Simulation summary

formula, symmetry, functional, remark, result
monoclinic Ni1 O6 P2, "C2/c, No. 15", r2SCAN meta-GGA, -, calculated density 3.62 g/cm3; energy relative to the most stable decomposition products -43 meV per atom; atomisation energy per atom 5.27 eV atom⁻¹
rhombohedral Bi1 In1 Te2, "R3m, No. 160", GGA-PBEsol, -, minimum optical phonon frequency ω_min at the Γ point (imaginary modes negative) 48.44 cm^-1
tetragonal Au1 Pd2 Zn3, "P4/mmm, No. 123", vdW-DF3-opt1, without LO-TO splitting, highest Γ-point phonon frequency 204 cm^-1
non-crystalline GaSiTeSe (atomic ratio Ga:Si:Te:Se = 20:34:30:16), -, r²SCAN+rVV10, a learned potential made the glass; its conductivities tend to be high, Cahill-Pohl minimum thermal conductivity at 300 K 0.41 W m-1 K-1; high-T Cahill-Watson-Pohl minimum thermal conductivity 0.42 W m-1 K-1; longitudinal sound velocity vl 3.27 km s⁻¹; transverse sound velocity 1.88 km s⁻¹